Cs2KGdCl6 (P21/c) | GGA-PBE | magnetic moment 7.0 μB/formula unit
cubic MnS (Fm3̄m, No. 225) | r2SCAN+SOC (remark: not the ground state) | total magnetic moment 4.72 μB/formula unit
monoclinic Nd₅ThSb₆ (C2/m, No. 12) | r2SCAN+rVV10 (remark: 4f moments left out) | magnetic moment 0.00 μB per formula unit
tetragonal HfOS (P4/nmm, No. 129) | HSE | net magnetic moment per formula unit 0.00 μB
trigonal NaCrS₂ (P3̄m1, No. 164) | r²SCAN (remark: other calculations of this phase find no net moment) | total magnetic moment 3.0 μB/formula unit
monoclinic Mo₄ReS₉Te (Cm, No. 8) | SCAN+rVV10 | net moment per formula unit 0.48 μB
tetragonal Ni₁₂PtGa₃ (P4/mmm, No. 123) | r²SCAN | net moment 5.77 μB per formula unit
orthorhombic Ho₂Ni₃Si₅ (Ibam, No. 72) | r²SCAN (remark: 4f moments left out) | magnetic moment 0.00 μB per formula unit
Ruddlesden–Popper Sr₄Cr₃O₁₀ | r²SCAN | magnetic moment per formula unit 0.00 μB
Au2ReCl6 (P21/c) | r2SCAN+rVV10 | total magnetic moment 0.00 μB/formula unit
Zr4Re3 (P6/mmm) | r²SCAN | net magnetic moment 0.00 μB per formula unit
orthorhombic La₂MnRh₄B₄ (Fmmm, No. 69) | r²SCAN | net magnetic moment per formula unit 0.00 μB
triclinic Ba₃V₂MoO₉ (P1, No. 1) | PBE+U (remark: another spin order may be lower) | total magnetic moment per formula unit 4.00 μB
Li2Ni5O10 (C2/m) | r2SCAN+U | magnetic moment per formula unit 2.00 μB
tetragonal Sr₂ZnO₂Br₂ (I4/mmm, No. 139) | HSEsol | magnetic moment per formula unit 0.00 μB
orthorhombic SrCrCoPdP₃ (Cmcm, No. 63) | r²SCAN | net moment 0.00 μB/formula unit
B19 TiAu | HSE (remark: other calculations of this phase find no net moment) | magnetic moment per formula unit 1.30 μB
TaMo8Fe (P4mm) | r²SCAN (remark: the magnetic order is undecided) | net magnetic moment 2.28 μB/formula unit
rhombohedral FePd (R3̄m, No. 166) | GGA-PBE | total spin moment 3.21 μB/formula unit
monoclinic RbB₂F₇ (C2, No. 5) | r²SCAN | total spin moment 0.00 μB/formula unit
rhombohedral K₄ZnAs₂ (R3̄m, No. 166) | r2SCAN+rVV10 | total magnetic moment per formula unit 0.00 μB
Mg4Ni2TiO8 (I4/mmm) | r2SCAN+U | total magnetic moment 0.00 μB/formula unit
hexagonal Y₅Bi₃ (P6₃/mcm, No. 193) | r2SCAN+rVV10 (remark: the magnetic order is undecided) | net magnetic moment per formula unit 1.26 μB
orthorhombic VWGaB₂ (Pmmn, No. 59) | r²SCAN | total spin moment 0.00 μB per formula unit